Simulation summary

## Zn2TaN3 (100) surface (Cmc21, no. 36)
r²SCAN results
surface energy: 1.1 J/m2

## La6CoPb2 (Fm-3m), (211) surface, no spin
r²SCAN results
surface energy: 0.8 J/m2

## Bi(N3)3 (P-1), (010) surface
r²SCAN results
surface energy: 0.1 J/m2

## NbN (R-3m), (01-12) surface
GGA-PBEsol results
surface energy: 2.1 J/m2